crystal & symmetry & theory & mean Bader basin volume (U) [Å³] & mean Bader basin volume (Ge) [Å³] & mean Bader basin volume (Se) [Å³] \\
\hline
UGeSe & I4/mmm & r²SCAN & 20.5 & 21.5 & 25.8 \\